Computed values

Q: What does r2SCAN give for BaSrCa2Zn (space group P4/mmm, No. 123)?
A: The total spin moment is 0.28 μB per formula unit.

Q: What does r2SCAN give for NaLiAu (space group Imma, No. 74)?
A: The total spin moment is 0.00 μB per formula unit.

Q: What does PBE give for TiAgNiAl (space group P4mm) (remark: doubtful; another spin order may be lower)?
A: The total spin moment is 0.8 μB per formula unit.

Q: What does r²SCAN+rVV10 give for ZnGa2As2 (space group P-3m1)?
A: The total spin moment is 0.00 μB per formula unit.

Task: estimate the r²SCAN+rVV10 result for lead chromate (space group I4_1/amd, No. 141).
Answer: total spin moment 0.00 μB per formula unit

Q: What does r2SCAN give for Al3O5 (space group P-1)?
A: The total spin moment is 0.00 μB per formula unit.

Task: estimate the r2SCAN result for GaSiO3 (space group P-31m, No. 162).
Answer: total spin moment 0.00 μB per formula unit

Q: What does vdW-DF3-opt2 give for cobalt phosphorus trisulfide (space group C2/m, No. 12)?
A: The total spin moment is 0.00 μB per formula unit.

Q: What does r²SCAN+rVV10 give for Sr2FeTaO6 (space group C2/m, No. 12)?
A: The total spin moment is 0.00 μB per formula unit.

Task: estimate the r²SCAN+rVV10 result for AuWSe3 (space group P2, No. 3).
Answer: total spin moment 0.00 μB per formula unit

Task: estimate the r2SCAN result for RaBaTi2Si3O12 (space group P2_13, No. 198).
Answer: total spin moment 0.00 μB per formula unit

Task: estimate the r²SCAN+rVV10 result for Rb2K4Mg3Si3Te6Se6 (space group C2, No. 5).
Answer: total spin moment 0.00 μB per formula unit

Task: estimate the r²SCAN+U result for Mn3Fe2SiO8 (space group P3m1).
Answer: total spin moment 5.00 μB per formula unit

Task: estimate the r²SCAN+rVV10 result for CaIn2Se4 (space group R-3m, No. 166).
Answer: total spin moment 0.00 μB per formula unit

Task: estimate the r2SCAN result for GaCrTi3Se8 (space group R3m).
Answer: total spin moment 0.00 μB per formula unit

Q: What does r2SCAN give for Ti7Nb2N9 (space group Fm-3m, No. 225)?
A: The total spin moment is 0.00 μB per formula unit.